Simulation summary

| Compound | Case | Method | Remark | Standard deviation of the thermodynamic transition level ε(+2/+1) with respect to the VBM, over sites [eV] | Standard deviation of the thermodynamic transition level ε(+1/0) with respect to the VBM, over sites [eV] | Standard deviation of the thermodynamic transition level ε(0/-1) with respect to the VBM, over sites [eV] | Standard deviation of the thermodynamic transition level ε(+2/0) with respect to the VBM, over sites [eV] |
|---|---|---|---|---|---|---|---|
| a-Ti₃₃.₃₃O₆₆.₆₇ | O-site S | HSE06 | this method failed its lab check; a learned potential made the glass | 0.18 | 0.35 | 0.10 | 0.13 |